Compound; Space group; Theory; Result
Sn6PTe3S2; C2/m, monoclinic; r²SCAN+rVV10; "energy above the convex hull 71 meV per atom; cohesive energy 3.42 eV/atom; DOS(E_F) 0.29 per eV per atom; bare Sommerfeld coefficient 8.2 mJ/(mol K²); mass density 6.10 g/cm^3; ΔH_f (incl. SOC) -0.244 eV/atom"
Au3La2Ge5; Ibam, orthorhombic; r2SCAN; "energy above the convex hull 66 meV per atom; cohesive energy 4.30 eV/atom; DOS(E_F) 0.29 per eV per atom; bare Sommerfeld coefficient 6.9 mJ/(mol K²); mass density 9.62 g/cm^3; ΔH_f (incl. SOC) -0.568 eV/atom"
In7ZnMg4; P-3m1, trigonal; r2SCAN; "energy above the convex hull 62 meV per atom; cohesive energy 2.14 eV/atom; DOS(E_F) 0.34 per eV per atom; bare Sommerfeld coefficient 9.6 mJ/(mol K²); mass density 5.76 g/cm^3"
Zn4ScSr3; P4/mmm, tetragonal; r2SCAN; "energy above the convex hull 100 meV per atom; cohesive energy 2.10 eV/atom; DOS(E_F) 0.63 per eV per atom; bare Sommerfeld coefficient 11.92 mJ/(mol K²); mass density 4.56 g/cm^3"
GaZnHfMg; Pmmm, orthorhombic; r2SCAN; "energy above the convex hull 57 meV per atom; cohesive energy 3.40 eV/atom; DOS(E_F) 0.30 per eV per atom; bare Sommerfeld coefficient 2.84 mJ/(mol K²); mass density 8.10 g/cm^3; ΔH_f (incl. SOC) -0.305 eV/atom"
HgTl8S4; R-3m, rhombohedral; r²SCAN+rVV10; "energy above the convex hull 61 meV per atom; cohesive energy 2.78 eV/atom; DOS(E_F) 0.005 per eV per atom; bare Sommerfeld coefficient 0.16 mJ/(mol K²); mass density 7.94 g/cm^3; ΔH_f (incl. SOC) -0.260 eV/atom"
Ga2Ba2As2P; C2/m, monoclinic; r²SCAN+rVV10; "energy above the convex hull 112 meV per atom; cohesive energy 3.76 eV/atom; DOS(E_F) 0.15 per eV per atom; bare Sommerfeld coefficient 2.52 mJ/(mol K²); mass density 5.28 g/cm^3"
Cu4MgCa5; C2/m, monoclinic; r2SCAN; "energy above the convex hull 60 meV per atom; cohesive energy 2.82 eV/atom; DOS(E_F) 0.61 per eV per atom; bare Sommerfeld coefficient 14.4 mJ/(mol K²); mass density 2.96 g/cm^3"
TaZrN; P4/nmm, tetragonal; r2SCAN; "energy above the convex hull 33 meV per atom; cohesive energy 7.42 eV/atom; DOS(E_F) 0.47 per eV per atom; bare Sommerfeld coefficient 3.30 mJ/(mol K²); mass density 10.95 g/cm^3; ΔH_f (incl. SOC) -1.274 eV/atom"
ZrTiSe3; C2/m; r2SCAN; "energy above the convex hull 70 meV per atom; cohesive energy 5.00 eV/atom; DOS(E_F) 0.43 per eV per atom; bare Sommerfeld coefficient 5.05 mJ/(mol K²); mass density 5.59 g/cm^3"
ZnBa2N; Pnma, orthorhombic; r²SCAN+rVV10; "energy above the convex hull 85 meV per atom; cohesive energy 3.19 eV/atom; DOS(E_F) 0.47 per eV per atom; bare Sommerfeld coefficient 4.40 mJ/(mol K²); mass density 5.09 g/cm^3"
NiRhPt6; P4/mmm; r2SCAN; "energy above the convex hull 9 meV per atom; cohesive energy 5.58 eV/atom; DOS(E_F) 1.09 per eV per atom; bare Sommerfeld coefficient 20.56 mJ/(mol K²); mass density 18.87 g/cm^3; ΔH_f (incl. SOC) -0.050 eV/atom"
SnInAu2; Pmmn, orthorhombic; r2SCAN; "energy above the convex hull 0.0 meV per atom; cohesive energy 3.34 eV/atom; DOS(E_F) 0.29 per eV per atom; bare Sommerfeld coefficient 2.76 mJ/(mol K²); mass density 11.58 g/cm^3; ΔH_f (incl. SOC) -0.226 eV/atom"
YbSb2S4; Pnma; r2SCAN; "energy above the convex hull 64 meV per atom; cohesive energy 3.58 eV/atom; DOS(E_F) 0.72 per eV per atom; bare Sommerfeld coefficient 11.90 mJ/(mol K²); mass density 5.34 g/cm^3; ΔH_f (incl. SOC) -0.874 eV/atom"
MnZr5; Cmmm, orthorhombic; r2SCAN; "energy above the convex hull 114 meV per atom; cohesive energy 5.21 eV/atom; DOS(E_F) 0.60 per eV per atom; bare Sommerfeld coefficient 8.52 mJ/(mol K²); mass density 6.72 g/cm^3"
Y10B2Br15; P-1, triclinic; r²SCAN+rVV10; "energy above the convex hull 0.0 meV per atom; cohesive energy 4.67 eV/atom; DOS(E_F) 0.31 per eV per atom; bare Sommerfeld coefficient 19.7 mJ/(mol K²); mass density 4.65 g/cm^3"